Simulation summary

In2SeS (space group R3m); PBE+D3(BJ); volume of the unit cell (hexagonal axes): 333.1 Å³; number of atoms in the cell: 12; volume per atom: 27.76 Å³